Simulation summary

Within r²SCAN, PdY₂Zn₂ in No. 12 is found to have an electrons per atom (filled shells, Y 4d) of 2.3, a band centre from the Fermi level (filled shells, Y 4d) of -1.82 eV, an electrons per atom (filled shells, Pd 4d) of 9.4, a band centre from the Fermi level (filled shells, Pd 4d) of -3.39 eV, an electrons per atom (filled shells, Zn 3d) of 9.9 and a band centre from the Fermi level (filled shells, Zn 3d) of -7.32 eV.
Sc₃Ti₄ in No. 176 was studied in r²SCAN, where its electrons per atom (filled shells, Sc 3d) equals 1.9, its band centre from the Fermi level (filled shells, Sc 3d) equals -1.00 eV, its electrons per atom (filled shells, Ti 3d) equals 2.9 and its band centre from the Fermi level (filled shells, Ti 3d) equals -1.05 eV.
Y8CP3Te4 in R-3m was studied in r2SCAN+rVV10, where its electrons per atom (filled shells, Y 4d) equals 2.0, its electrons per atom (filled shells, C 2p) equals 3.4, its band centre from the Fermi level (filled shells, C 2p) equals -2.20 eV, its electrons per atom (filled shells, P 3p) equals 4.0, its band centre from the Fermi level (filled shells, P 3p) equals -3.26 eV and its electrons per atom (filled shells, Te 5s) equals 1.6.
Within r2SCAN+U, Li5Fe3Sn2O10 in P-1 is found to have an electrons per atom (filled shells, Fe 3d) of 6.0, a band centre from the valence band top (filled shells, Fe 3d) of -4.55 eV, an electrons per atom (filled shells, Sn 5s) of 0.6, a band centre from the valence band top (filled shells, Sn 5s) of -7.87 eV, an electrons per atom (filled shells, Sn 5p) of 0.9 and a band centre from the valence band top (filled shells, Sn 5p) of -5.52 eV.
Within r²SCAN, RbK3(O2)3 in R-3c is found to have an electrons per atom (filled shells, Rb 4p) of 6.0, a band centre from the Fermi level (filled shells, Rb 4p) of -11.21 eV, an electrons per atom (filled shells, K 3p) of 6.0, a band centre from the Fermi level (filled shells, K 3p) of -13.72 eV, an electrons per atom (filled shells, O 2p) of 4.4 and a band centre from the Fermi level (filled shells, O 2p) of -4.15 eV.
Within r²SCAN, NbPtSi in P-62m is found to have an electrons per atom (filled shells, Nb 4d) of 4.4, a band centre from the Fermi level (filled shells, Nb 4d) of -2.74 eV, an electrons per atom (filled shells, Pt 5d) of 8.9, a band centre from the Fermi level (filled shells, Pt 5d) of -4.75 eV, an electrons per atom (filled shells, Si 3p) of 2.9 and a band centre from the Fermi level (filled shells, Si 3p) of -4.55 eV.
As₄Ni₃PdSr₂ in No. 115 was studied in r²SCAN, where its electrons per atom (filled shells, Ni 3d) equals 8.9, its band centre from the Fermi level (filled shells, Ni 3d) equals -1.87 eV, its electrons per atom (filled shells, Pd 4d) equals 9.3, its band centre from the Fermi level (filled shells, Pd 4d) equals -3.36 eV, its electrons per atom (filled shells, As 4s) equals 1.7 and its band centre from the Fermi level (filled shells, As 4s) equals -11.39 eV.
MgRh₆Si₄ in No. 187 was studied in r²SCAN, where its electrons per atom (filled shells, Rh 4d) equals 8.4, its band centre from the Fermi level (filled shells, Rh 4d) equals -2.94 eV, its electrons per atom (filled shells, Si 3p) equals 2.7 and its band centre from the Fermi level (filled shells, Si 3p) equals -4.35 eV.
Within r2SCAN+rVV10, PaSe₅ in No. 63 is found to have an electrons per atom (filled shells, Pa 6d) of 2.8, an electrons per atom (filled shells, Pa 5f) of 1.6, a band centre from the Fermi level (filled shells, Pa 5f) of -2.09 eV, an electrons per atom (filled shells, Se 4p) of 4.1 and a band centre from the Fermi level (filled shells, Se 4p) of -3.31 eV.
CoMgSi₂ in No. 63 was studied in r²SCAN, where its electrons per atom (filled shells, Co 3d) equals 8.2, its band centre from the Fermi level (filled shells, Co 3d) equals -2.24 eV, its electrons per atom (filled shells, Si 3p) equals 3.1 and its band centre from the Fermi level (filled shells, Si 3p) equals -4.37 eV.
Within r²SCAN, In₄LaRh₂ in No. 62 is found to have an electrons per atom (filled shells, La 5d) of 2.3, a band centre from the Fermi level (filled shells, La 5d) of -2.30 eV, an electrons per atom (filled shells, La 4f) of 0.2, a band centre from the Fermi level (filled shells, La 4f) of -1.44 eV, an electrons per atom (filled shells, Rh 4d) of 8.5 and a band centre from the Fermi level (filled shells, Rh 4d) of -1.99 eV.
Cu was studied in r²SCAN, where its electrons per atom (filled shells, Cu 3d) equals 9.8 and its band centre from the Fermi level (filled shells, Cu 3d) equals -3.04 eV.
Within r²SCAN, Tl2ScInF6 in R-3 is found to have an electrons per atom (filled shells, Tl 6s) of 1.8, a band centre from the valence band top (filled shells, Tl 6s) of -3.59 eV, an electrons per atom (filled shells, Tl 6p) of 0.5, a band centre from the valence band top (filled shells, Tl 6p) of -4.00 eV, an electrons per atom (filled shells, Sc 3d) of 1.0 and a band centre from the valence band top (filled shells, Sc 3d) of -4.87 eV.
FePSe in Pmn21 was studied in r²SCAN, where its electrons per atom (filled shells, Fe 3d) equals 6.9, its band centre from the Fermi level (filled shells, Fe 3d) equals -2.34 eV, its electrons per atom (filled shells, P 3p) equals 3.4, its band centre from the Fermi level (filled shells, P 3p) equals -4.13 eV, its electrons per atom (filled shells, Se 4p) equals 4.3 and its band centre from the Fermi level (filled shells, Se 4p) equals -4.75 eV.
AuBr₃Rb in No. 12 was studied in r2SCAN+rVV10, where its electrons per atom (filled shells, Rb 4p) equals 6.0, its band centre from the valence band top (filled shells, Rb 4p) equals -10.10 eV, its electrons per atom (filled shells, Au 5d) equals 9.4, its band centre from the valence band top (filled shells, Au 5d) equals -3.37 eV, its electrons per atom (filled shells, Br 4p) equals 5.5 and its band centre from the valence band top (filled shells, Br 4p) equals -2.30 eV.
Within r2SCAN+rVV10, CI₁₄Zr₆ in No. 64 is found to have an electrons per atom (filled shells, Zr 4d) of 2.9, a band centre from the valence band top (filled shells, Zr 4d) of -2.40 eV, an electrons per atom (filled shells, C 2p) of 3.3, a band centre from the valence band top (filled shells, C 2p) of -3.10 eV, an electrons per atom (filled shells, I 5p) of 5.2 and a band centre from the valence band top (filled shells, I 5p) of -2.77 eV.
Within r²SCAN, NiSn₂Y₃ in No. 62 is found to have an electrons per atom (filled shells, Y 4d) of 2.0, a band centre from the Fermi level (filled shells, Y 4d) of -1.93 eV, an electrons per atom (filled shells, Ni 3d) of 8.9, a band centre from the Fermi level (filled shells, Ni 3d) of -1.81 eV, an electrons per atom (filled shells, Sn 5s) of 1.3 and a band centre from the Fermi level (filled shells, Sn 5s) of -7.68 eV.
C12H8AgN2O4 in P21/c was studied in r2SCAN+rVV10, where its electrons per atom (filled shells, N 2p) equals 3.3, its band centre from the valence band top (filled shells, N 2p) equals -4.98 eV, its electrons per atom (filled shells, H 1s) equals 0.7 and its band centre from the valence band top (filled shells, H 1s) equals -6.41 eV.
Y3Rh4Ge4 in Immm was studied in r²SCAN, where its electrons per atom (filled shells, Y 4d) equals 2.1, its band centre from the Fermi level (filled shells, Y 4d) equals -2.60 eV, its electrons per atom (filled shells, Rh 4d) equals 8.4, its band centre from the Fermi level (filled shells, Rh 4d) equals -2.51 eV, its electrons per atom (filled shells, Ge 4s) equals 1.3 and its band centre from the Fermi level (filled shells, Ge 4s) equals -9.10 eV.
Within r²SCAN, TiIr6Zn5 in Immm is found to have an electrons per atom (filled shells, Ti 3d) of 2.8, a band centre from the Fermi level (filled shells, Ti 3d) of -2.84 eV, an electrons per atom (filled shells, Ir 5d) of 8.3, a band centre from the Fermi level (filled shells, Ir 5d) of -2.52 eV, an electrons per atom (filled shells, Zn 3d) of 9.9 and a band centre from the Fermi level (filled shells, Zn 3d) of -6.88 eV.
Within r²SCAN, Mg₃Zn₄Zr in No. 123 is found to have an electrons per atom (filled shells, Zr 4d) of 4.1, a band centre from the Fermi level (filled shells, Zr 4d) of -1.89 eV, an electrons per atom (filled shells, Zn 3d) of 10 and a band centre from the Fermi level (filled shells, Zn 3d) of -7.62 eV.
Within r²SCAN, HfIr₂LaSc in No. 119 is found to have an electrons per atom (filled shells, Hf 5d) of 2.9, a band centre from the Fermi level (filled shells, Hf 5d) of -2.55 eV, an electrons per atom (filled shells, Ir 5d) of 8.0 and a band centre from the Fermi level (filled shells, Ir 5d) of -3.03 eV.
Ba2AgGa3 in Fmmm was studied in r²SCAN, where its electrons per atom (filled shells, Ba 5p) equals 6.0, its band centre from the Fermi level (filled shells, Ba 5p) equals -13.81 eV, its electrons per atom (filled shells, Ag 4d) equals 9.8, its band centre from the Fermi level (filled shells, Ag 4d) equals -4.91 eV, its electrons per atom (filled shells, Ga 4s) equals 1.3 and its band centre from the Fermi level (filled shells, Ga 4s) equals -6.12 eV.
Ir₃Sr₂ in No. 64 was studied in r²SCAN, where its electrons per atom (filled shells, Ir 5d) equals 8.2 and its band centre from the Fermi level (filled shells, Ir 5d) equals -2.65 eV.
Within r²SCAN, GdNbO4 in I41/a is found to have an electrons per atom (filled shells, O 2p) of 4.8 and a band centre from the valence band top (filled shells, O 2p) of -2.04 eV.
Within r2SCAN+rVV10, Ba₂BiInTe₅ in No. 36 is found to have an electrons per atom (filled shells, Ba 5p) of 6.0, a band centre from the valence band top (filled shells, Ba 5p) of -12.90 eV, an electrons per atom (filled shells, Bi 6s) of 2.0, a band centre from the valence band top (filled shells, Bi 6s) of -10.39 eV, an electrons per atom (filled shells, Bi 6p) of 2.5 and an electrons per atom (filled shells, In 5s) of 1.1.
Within r²SCAN, MoNb₁₅O₄₁ in No. 5 is found to have an electrons per atom (filled shells, Nb 4d) of 2.5, a band centre from the Fermi level (filled shells, Nb 4d) of -3.71 eV, an electrons per atom (filled shells, Mo 4d) of 3.4, a band centre from the Fermi level (filled shells, Mo 4d) of -4.17 eV, an electrons per atom (filled shells, O 2p) of 4.8 and a band centre from the Fermi level (filled shells, O 2p) of -2.41 eV.
Within r2SCAN+rVV10, C12H22B12Cl12N4 in P-1 is found to have an electrons per atom (filled shells, C 2p) of 2.9, a band centre from the valence band top (filled shells, C 2p) of -4.85 eV, an electrons per atom (filled shells, H 1s) of 0.7, a band centre from the valence band top (filled shells, H 1s) of -5.35 eV, an electrons per atom (filled shells, B 2p) of 2.0 and a band centre from the valence band top (filled shells, B 2p) of -4.42 eV.
ordered YAu₂In₀.₅Al₁.₅ in No. 115 was studied in r²SCAN, where its electrons per atom (filled shells, Y 4d) equals 2.0, its band centre from the Fermi level (filled shells, Y 4d) equals -2.26 eV, its electrons per atom (filled shells, Au 5d) equals 9.6, its band centre from the Fermi level (filled shells, Au 5d) equals -5.47 eV, its electrons per atom (filled shells, In 5s) equals 1.1 and its band centre from the Fermi level (filled shells, In 5s) equals -6.33 eV.
Within r²SCAN, TaCoPd2 in Amm2 is found to have an electrons per atom (filled shells, Ta 5d) of 3.9, a band centre from the Fermi level (filled shells, Ta 5d) of -3.32 eV, an electrons per atom (filled shells, Co 3d) of 7.8, a band centre from the Fermi level (filled shells, Co 3d) of -2.25 eV, an electrons per atom (filled shells, Pd 4d) of 9.2 and a band centre from the Fermi level (filled shells, Pd 4d) of -4.23 eV.
Within r2SCAN+U, Ba2SmMoO6 in P-1 is found to have an electrons per atom (filled shells, O 2p) of 5.0 and a band centre from the valence band top (filled shells, O 2p) of -3.30 eV.
Within r²SCAN, Al₂Co₉Y in No. 127 is found to have an electrons per atom (filled shells, Y 4d) of 2.4, a band centre from the Fermi level (filled shells, Y 4d) of -2.81 eV, an electrons per atom (filled shells, Co 3d) of 7.8, a band centre from the Fermi level (filled shells, Co 3d) of -2.79 eV, an electrons per atom (filled shells, Al 3p) of 2.6 and a band centre from the Fermi level (filled shells, Al 3p) of -3.98 eV.